First-principles data

LDA run on rhombohedral GaCdAsS in No. 160 (remark: without LO-TO splitting) finished: highest zone-center phonon = 323 cm-1
r²SCAN with HSE06 band edges run on Zr3GeO8 in I-42m, interstitial Ge, in the growth that favours it most (remark: further charges may be stable) finished: formation energy with Fermi level at valence band top (charge -2) = 15.50 eV, formation energy with Fermi level at valence band top (charge -3) = 20.63 eV, formation energy with Fermi level at valence band top (charge -4) = 25.57 eV
r²SCAN run on cubic ZnNa6F8 in No. 225 finished: energy above hull = 2 meV/atom, cohesive energy = 3.89 eV/atom, density = 3.07 g/cm³
HSE run on orthorhombic ZnCaSrP2 in No. 36, Sr monovacancy (VSr) finished: transition level above valence band (0/-2) = 0.29 eV, transition level below conduction band (0/-2) = 0.71 eV
r²SCAN+rVV10 run on tetragonal BiCa2As in No. 123 finished: states at the Fermi level per eV per atom of its element (Ca 3d) = 0.17, states at the Fermi level per eV per atom of its element (Bi 6s) = 0.023, states at the Fermi level per eV per atom of its element (Bi 6p) = 0.39, states at the Fermi level per eV per atom of its element (As 4s) = 0.012, states at the Fermi level per eV per atom of its element (As 4p) = 0.78
r²SCAN run on monoclinic NbZrO4 in No. 12 finished: shear modulus = 49.7 GPa, Young's modulus = 137 GPa, Poisson ratio = 0.37, density = 4.90 g/cm³, hydrostatic bulk modulus = 181 GPa, universal anisotropy index = 2.7
r²SCAN+rVV10 run on tetragonal Sc2Nd2BaO7 in No. 136 finished: volume = 14.1 Å³/atom
r²SCAN + spin-orbit coupling run on FePdAu2 in P4/mmm finished: spin magnetisation = 0.63 T
r²SCAN run on orthorhombic AlMg2Ba in No. 63 finished: elastic constant (C44) = 11.4 GPa, elastic constant (C55) = 35.5 GPa, elastic constant (C66) = 17.4 GPa
r²SCAN run on Eu2MgH6 in P-3m1 finished: energy above hull = 7 meV/atom, cohesive energy = 2.78 eV/atom, density = 5.44 g/cm³
r²SCAN+rVV10 run on monoclinic Ta4PdCo2Se12 in No. 12 finished: density = 7.75 g/cm³, cohesive energy = 4.99 eV/atom, states at Fermi level = 0.05 per eV per atom
r²SCAN+rVV10 run on film of Ti5Si3(10-10) on Si2N2O(110) (remark: this method failed a lab check: work of separation) finished: work of separation = 2.89 J/m²
r²SCAN run on LaYGa in Pnma finished: mean Bader basin volume (La) = 29.0 Å³, mean Bader basin volume (Y) = 20.3 Å³, mean Bader basin volume (Ga) = 38.1 Å³
r²SCAN + spin-orbit coupling run on rhombohedral CrMnK3O8 in No. 160, electrons (remark: The undoped crystal's own electrons and holes change the coefficient by 10 μV/K or more up to 10¹⁸ per cm³ at 600 K and up to 10²⁰ at 900 K, and the second set's often at heavier doping and lower temperature too. Those values, of which some even have their sign reversed, hang on the gap, and on giving electrons and holes the same relaxation time. r2SCAN usually makes a gap too narrow. HSE06 gives these bands a gap of 2.05 eV; The electrons are so heavy that they may hop rather than move in bands, which the calculation assumes) finished: Seebeck coefficient at 900 K (doping 1e+18 per cm³) = 456 μV/K, Seebeck coefficient at 900 K (doping 1e+19 per cm³) = 85 μV/K, Seebeck coefficient at 900 K (doping 1e+20 per cm³) = -442 μV/K, Seebeck coefficient at 900 K (doping 1e+21 per cm³) = -263 μV/K
GGA-PBEsol run on Cs2AuAs in Cmcm (remark: without LO-TO splitting) finished: highest zone-center phonon = 208 cm-1
HSE run on orthorhombic BeZn3O4 in No. 31, F-on-O substitution (FO), Wyckoff position 2a (0, 0.12, 0.61) finished: transition level above valence band (+1/0) = 3.43 eV, transition level below conduction band (+1/0) = 0.06 eV
MACE-MPA-0 (machine-learned potential) run on cubic Cu2Pd6B in No. 225, cell parameters taken from Pd6Ag2B finished: bulk modulus = 96 GPa
HSE run on tetragonal Ga2ZnSe2S2 in No. 111, 2/2 superlattice finished: electron effective mass = 0.19 m_e
r²SCAN+rVV10 with HSE06 band edges run on Ti2AlN(0001)/ZnSiAs2(110), coincidence cell 2 (remark: this method failed a lab check: a barrier's change between two metals on one substrate) finished: electron barrier = 0.829 eV, hole barrier = 0.865 eV
r²SCAN+rVV10 run on alpha-SeO2 finished: shear modulus = 15 GPa, Young's modulus = 38 GPa
r²SCAN run on TaPtAl in F-43m, neutral Pt vacancy, Pt-rich finished: formation energy = 5.65 eV
r²SCAN run on tetragonal Zn6Au2Ba in No. 123 finished: width of hyperbolic range = 0.00 eV, mean interband ε2 from 800 to 2500 nm = 40
HSE run on monoclinic MnAgBrCl6 in No. 5 finished: theoretical band gap = 1.09 eV
r²SCAN run on Hf6MnSb2 in P-62m finished: field gradient Vzz (Mn) = 2.88 ×10²¹ V/m², field gradient's asymmetry (Mn) = 0.07, quadrupole coupling size (Mn) = 23.0 MHz, highest NQR line (Mn) = 6.88 MHz, field gradient Vzz (Sb) = -0.58 ×10²¹ V/m², field gradient's asymmetry (Sb) = 0.29